compound, method, remark, gate insulator density ρ_ins [g/cm³], relative permittivity of the insulating film at optical frequencies
a-La0.9Al0.1O0.91N0.39/Si heterojunction, r2SCAN, a learned potential made the glass; this method failed its lab check, 5.686, 4.896
a-Mg0.7Ti0.3O0.95N0.24/GaN heterojunction, r2SCAN, a learned potential made the glass, 3.171, 3.933
a-Si0.9Lu0.1O1.95/GaN heterojunction, r2SCAN, a learned potential made the glass, 2.754, 2.205
a-Ga2Zr2O7/4H-SiC heterojunction, r2SCAN, a learned potential made the glass, 4.96, 3.83
a-Y0.8P0.2O1.7/4H-SiC heterojunction, r2SCAN, a learned potential made the glass, 4.42, 3.33
a-Mg0.9B0.1O1.05/GaN heterojunction, r2SCAN, a learned potential made the glass, 2.822, 2.796
a-Zr0.8Si0.2O2/monolayer WS2 heterojunction, r2SCAN, a learned potential made the glass; this method failed its lab check, 4.483, 3.846
a-AlErO3/GaN heterojunction, r2SCAN, a learned potential made the glass, 6.21, 3.23
a-TaO1.82N0.45/4H-SiC heterojunction, r2SCAN, a learned potential made the glass, 7.37, 4.70
amorphous Er0.5Si0.5O1.27N0.32 on monolayer MoS2, r2SCAN, a learned potential made the glass; this method failed its lab check, 5.832, 3.307